Calculations on TcOs3 in P63/mmc with r2SCAN yield a volume of the unit cell of 112.2 Å³ and a number of formula units Z of 2.

Calculations on the Y-Hf-Ni compound YHfNi in Cmcm with r2SCAN yield a cell volume V (Z = 4) of 263.5 Å³.